First-principles data

Task: estimate the SevenNet-0 (machine-learned potential) result for Co2NiSi3P6 (C2, #5) (remark: doubtful: it relaxed to a cell whose proportions differ from the given one's by over 8%).
Answer: conventional cell volume (24 atoms) 390.2 Å³

Task: estimate the SevenNet-0 (machine-learned potential) result for ZrTaPtGe2 (zirconium tantalum platinum germanide) (Cm, #8).
Answer: conventional cell volume 357.8 Å³ and number of atoms in the cell 20

Task: estimate the DFT-PBEsol result for Ni3CuIn2 intermetallic (P-6m2, #187).
Answer: conventional cell volume 92.61 Å³ and number of formula units Z 1

Q: What does rVV10 give for Mo3Sb7 (Im-3m)?
A: The conventional cell volume is 934.4 Å³ and the number of formula units Z is 4.

Task: estimate the DFT (LDA) result for Cd2HgS2Te (Imm2, #44).
Answer: conventional cell volume 327.1 Å³ and number of formula units Z 2

Q: What does DFT-PBEsol give for TaW3Si8 (Pmmm)?
A: The conventional cell volume (12 atoms) is 163.2 Å³ and the volume per atom is 13.60 Å³.

Task: estimate the MACE-MPA-0 (machine-learned potential) result for C49-TiSi2.
Answer: conventional cell volume (12 atoms) 171.7 Å³

Task: estimate the DFT-HSE06 result for AgNi3Al4 (Cmmm).
Answer: conventional cell volume 205.3 Å³ and number of atoms in the cell 16

Task: estimate the DFT-r2SCAN result for La2PdIrO6 (lanthanum palladium iridium oxide) (C2/m, #12).
Answer: conventional cell volume 269.8 Å³ and number of formula units Z 2

Task: estimate the DFT-r2SCAN result for Mo2Ga2C (P63/mmc).
Answer: conventional cell volume (Z = 2) 144.5 Å³

Q: What does DFT-r2SCAN give for Pt2AuGa intermetallic (P2/m, #10)?
A: The conventional cell volume is 124.6 Å³ and the number of atoms in the cell is 8.

Task: estimate the DFT-r2SCAN result for FeCoAs2 (iron cobalt arsenide) (Pmn21, #31).
Answer: conventional cell volume 107.2 Å³ and number of formula units Z 2